DFT results

rhombohedral BiAsSe3 (No. 160) was studied in r²SCAN+rVV10, where its K0 equals 37 GPa.

trigonal YCeGeCl2 (No. 156) was studied in r²SCAN+rVV10, where its me* equals 0.41 m_0.

Within r2SCAN meta-GGA, the (001) face of orthorhombic IrSr2O5 (No. 62) (top layer SrO, then 2 O) is found to have a sphere-integrated magnetic moment of the topmost iridium atoms of 1.04 Bohr magnetons.

Within r²SCAN+rVV10, monoclinic NbTa2Te6 (No. 12) is found to have a tantalum electric field gradient (Vzz) of -14.1 ×10²¹ V/m², a ηQ(Ta) of 0.91, a Ta quadrupolar coupling constant CQ (absolute value) of 1078 MHz, a highest NQR transition frequency for Ta of 211 MHz, a niobium electric field gradient (Vzz) of 6.03 ×10²¹ V/m² and a ηQ(Nb) of 0.95.

tetragonal AuY2Sb4 (No. 115) was studied in r²SCAN+rVV10, where its ΔHf equals -0.81 eV/atom.

Within HSE06 hybrid DFT, the (11-20) face of hexagonal AuCaAs (No. 186) (8.8 Å slab) (remark: doubtful: it includes the strain energy of another functional's geometry) is found to have a surface energy per unit area of 0.78 J/m².

Within DFT (PBEsol), orthorhombic CuPd2Hf (No. 59) is found to have an electronic DOS in a window of about ±0.2 eV centered on the Fermi energy of 0.401 states/eV per atom, an isotropic shear modulus μ (Hill approximation) of 65.26 GPa, an isotropic Young's modulus in the Voigt–Reuss–Hill (VRH) scheme of 175.2 GPa, an isotropic Poisson ratio (VRH) of 0.342, a longitudinal sound velocity vl (polycrystalline) of 4.650 km/s and a transverse acoustic velocity vT in polycrystalline form of 2.278 km/s.

Within r²SCAN+rVV10, Ag(001) bonded to W-ended W2B(001) is found to have an interfacial work of separation of 3.14 J/m², a work of adhesion (limited to the metal's work of cohesion) of 2.59 J/m², a contact angle of 0 deg and an interfacial spacing d of 2.26 Å.

Within r²SCAN+rVV10, monoclinic C9H14O5 (No. 4) is found to have a ΔHf of -0.43 eV/atom.

Within r²SCAN+rVV10, rhombohedral PtNi3Se8 (No. 166) is found to have a volume of 20.1 Å3/atom.

Within r2SCAN meta-GGA, tetragonal Gd2Ba3O7 (No. 139) is found to have an intraband plasma frequency of 2.61 eV, a root-mean-square Fermi velocity of 6.58 ×10⁵ m/s, a resistivity–mean free path product (ρλ) of 47.3 ×10⁻¹⁶ Ω m², a lowest free-carrier plasma energy of 0.04 eV, a maximum plasma frequency of 3.20 eV and a resistivity × MFP along the best axis of 31.5 ×10⁻¹⁶ Ω m².

monoclinic Er2OS2 (No. 14) was studied in r2SCAN meta-GGA, where its hole effective mass at 13° from the c axis equals 0.52 m_0, its hole effective mass at 13 degrees from the direction perpendicular to the bc plane equals 2.3 m_0 and its hole mass along the b-axis equals 2.7 m_0.

Within r2SCAN meta-GGA, hexagonal Fe6CaGe6 (No. 191) is found to have a K0 of 120 GPa.

Within r2SCAN meta-GGA, rhombohedral KZn2BO3Br2 (No. 155) is found to have a potassium electric field gradient (Vzz) of 0.52 ×10²¹ V/m², a ηQ(K) of 0.00, a K quadrupolar coupling constant CQ (absolute value) of 0.757 MHz, a highest NQR transition frequency for K of 0.378 MHz, a zinc electric field gradient (Vzz) of 1.68 ×10²¹ V/m² and a ηQ(Zn) of 0.00.

Within r²SCAN+U, monoclinic V3SrCs2F12 (No. 12) is found to have a cesium electric field gradient (Vzz) of -4.65 ×10²¹ V/m², a ηQ(Cs) of 0.46, a Cs quadrupolar coupling constant CQ (absolute value) of 0.386 MHz, a highest NQR transition frequency for Cs of 0.081 MHz, a strontium electric field gradient (Vzz) of 7.01 ×10²¹ V/m² and a ηQ(Sr) of 0.61.

Within r²SCAN+SOC, CuBeGaSe3 (Cm) (remark: The undoped crystal's own electrons and holes change the coefficient by 10 μV/K or more up to 10¹⁸ per cm³ at 900 K, and the second set's often at heavier doping and lower temperature too. Those values hang on the gap, and on giving electrons and holes the same relaxation time. r2SCAN usually makes a gap too narrow. HSE06 gives these bands a gap of 1.78 eV) is found to have an undoped conductivity σ divided by scattering time τ at 600 K of 0.00031 ×10¹⁸ per Ω m s and an undoped conductivity σ divided by scattering time τ at 900 K of 0.016 ×10¹⁸ per Ω m s.

The (21-30) face of hexagonal Al3Ir2NiY3 (No. 189) (spin-unpolarized) was studied in r2SCAN meta-GGA, where its surface energy per unit area equals 1.54 J/m².

monoclinic LiB2N2H11 (No. 14) was studied in r²SCAN+rVV10, where its shear modulus equals 8.0 GPa, its E equals 20.5 GPa, its lateral contraction ratio ν equals 0.28, its theoretical density equals 0.94 g/cm^3, its incompressibility K equals 14.6 GPa and its A^U equals 1.0.

Cu3SbSe4 (P-43m) was studied in r2SCAN meta-GGA, where its elastic modulus c11 equals 84.6 GPa, its elastic modulus c12 equals 56.2 GPa and its elastic modulus c44 equals 28.1 GPa.

rhombohedral La5Ca3Te8 (No. 166) was studied in r²SCAN+rVV10, where its ΔHf equals -1.84 eV/atom.

B31 nickel monosilicide (+2.25% axial strain in the [010] direction) was studied in SOGGA, where its electronic DOS in a window of about ±0.2 eV centered on the Fermi energy equals 0.238 states/eV per atom, its strain-induced change in total energy equals 2.234 meV atom⁻¹ and its uniaxial stress σ (positive in tension) equals 2.728 GPa.

cubic VMg2O4 (No. 227) was studied in PBEsol+U, where its electronic DOS in a window of about ±0.4 eV centered on the Fermi energy equals 0.341 states/eV per atom, its spin polarisation near the Fermi level equals 100 % and its maximum spin magnetic moment on a single atom equals 1.167 Bohr magnetons.

rhombohedral PbCdSe2O6 (No. 148) was studied in r²SCAN shifted to the HSE06 gap+SOC, where its refractive index extrapolated to infinite wavelength equals 2.06, its ε∞ equals 4.24, its real part of the complex refractive index at 589 nm equals 2.13, its long-wavelength birefringence equals 0.122, its refractive-index anisotropy at 589 nm equals 0.122 and its Abbe number Vd equals 21.

monoclinic TaOI2 (No. 12) (evaluated at temperature T = 300 K) was studied in r²SCAN+rVV10, where its phonon frequency at which cumulative κ_lat reaches 50% of the total equals 64 1/cm and its phonon frequency at which cumulative κ_lat reaches 90% of the total equals 191 1/cm.